DFT results

* La2Cl3 (C2/m): r2SCAN+rVV10 convex hull distance ΔE_hull 47 meV per atom, cohesive energy 4.75 eV atom⁻¹, mass density 4.16 g/cc
* Na4Tb3YSe8 (R-3m, no. 166): r2SCAN+rVV10 convex hull distance ΔE_hull 0.0 meV per atom, mass density 5.30 g/cc
* Cu2HgSiTe2S2 (C2, no. 5): r2SCAN convex hull distance ΔE_hull 76 meV per atom, cohesive energy 3.21 eV atom⁻¹, mass density 6.01 g/cc, formation enthalpy with spin-orbit coupling -0.288 eV atom⁻¹
* AgZnCo2F8 (Cmmm, no. 65): r2SCAN+U convex hull distance ΔE_hull 30 meV per atom, mass density 4.99 g/cc
* C20H12O5W (P-1, no. 2): r2SCAN+rVV10 convex hull distance ΔE_hull 365 meV per atom, cohesive energy 5.51 eV atom⁻¹, mass density 2.05 g/cc, formation enthalpy with spin-orbit coupling -0.115 eV atom⁻¹
* Li2UPuF8 (I-4, no. 82): r2SCAN+U convex hull distance ΔE_hull 47 meV per atom, mass density 6.67 g/cc
* Ba2PdCl6 (P2_1/c, no. 14): r2SCAN+rVV10 convex hull distance ΔE_hull 13 meV per atom, cohesive energy 4.11 eV atom⁻¹, mass density 3.94 g/cc
* BaCo2(AsO4)2 (R-3): r2SCAN+U convex hull distance ΔE_hull 0.0 meV per atom, mass density 5.19 g/cc
* pyrochlore Pr2Zr2O7: r2SCAN (remark: 4f levels left out) convex hull distance ΔE_hull 0.0 meV per atom, mass density 6.14 g/cc [observed: density 6270 kg/m³, or 6.27 g/cm³]
* CdCo2Br6 (C2/m, no. 12): r2SCAN+U+rVV10 convex hull distance ΔE_hull 74 meV per atom, mass density 4.46 g/cc
* C3H2F3N3S (P2_1/c, no. 14): r2SCAN+rVV10 convex hull distance ΔE_hull 232 meV per atom, cohesive energy 4.56 eV atom⁻¹, mass density 1.95 g/cc
* RbMnAuS2 (Cmme, no. 67): r2SCAN+rVV10 convex hull distance ΔE_hull 0.0 meV per atom, cohesive energy 3.85 eV atom⁻¹, mass density 5.58 g/cc, formation enthalpy with spin-orbit coupling -0.994 eV atom⁻¹
* Ca2RuP4 (P2_1/c, no. 14): r2SCAN convex hull distance ΔE_hull 67 meV per atom, cohesive energy 4.39 eV atom⁻¹, mass density 3.75 g/cc
* Ag3Ni2F7 (I4/mmm, no. 139): r2SCAN+U convex hull distance ΔE_hull 32 meV per atom, mass density 6.14 g/cc
* Fr3H2Br (P-3m1, no. 164): r2SCAN+rVV10 convex hull distance ΔE_hull 30 meV per atom, mass density 5.44 g/cc, formation enthalpy with spin-orbit coupling -0.788 eV atom⁻¹
* Cs2TlInCl4 (P2/m, no. 10): r2SCAN+rVV10 convex hull distance ΔE_hull 91 meV per atom, cohesive energy 3.14 eV atom⁻¹, mass density 4.15 g/cc, formation enthalpy with spin-orbit coupling -1.638 eV atom⁻¹
* LaNpO2I2 (P4mm): r2SCAN+rVV10 convex hull distance ΔE_hull 30 meV per atom, cohesive energy 5.83 eV atom⁻¹, mass density 7.17 g/cc, formation enthalpy with spin-orbit coupling -2.835 eV atom⁻¹
* ReTe2Cl4 (I-4, no. 82): r2SCAN+rVV10 convex hull distance ΔE_hull 5 meV per atom, cohesive energy 3.28 eV atom⁻¹, mass density 4.88 g/cc, formation enthalpy with spin-orbit coupling -0.655 eV atom⁻¹
* KNa2H3 (P-3m1, no. 164): r2SCAN convex hull distance ΔE_hull 31 meV per atom, cohesive energy 1.93 eV atom⁻¹, mass density 1.48 g/cc
* Ba2Sr6Cu5Co3O24 (P2): r2SCAN+U convex hull distance ΔE_hull 139 meV per atom, mass density 6.04 g/cc
* NiTi(PO4)2 (P21/m): r2SCAN+U convex hull distance ΔE_hull 32 meV per atom, mass density 3.59 g/cc
* NaSnClF2 (P2_1/m, no. 11): r2SCAN convex hull distance ΔE_hull 14 meV per atom, cohesive energy 3.76 eV atom⁻¹, mass density 3.73 g/cc, formation enthalpy with spin-orbit coupling -2.278 eV atom⁻¹
* Ca8N4S (F-43m, no. 216): r2SCAN convex hull distance ΔE_hull 55 meV per atom, cohesive energy 4.09 eV atom⁻¹, mass density 2.33 g/cc
* Mn2(SO4)3 (C2/c, no. 15): r2SCAN+U convex hull distance ΔE_hull 42 meV per atom, mass density 3.11 g/cc [observed: Mn2(SO4)3 (phase not stated): density 3.24 g/cm³ (288 K)]